Simulation summary

| formula | symmetry | theory | magnetic moment per formula unit [μB] |
|---|---|---|---|
| C18H34N4NiO14 | #2 | r2SCAN+rVV10 | 2.00 |
| MgB9N | #166 | r2SCAN meta-GGA | 0.00 |